DFT results

orthorhombic Cr$_2$SI$_2$ (space group Fddd) was studied in r2SCAN+rVV10, where its conventional cell volume (40 atoms) equals 1180 Å³ and its volume per atom equals 29.50 Å³.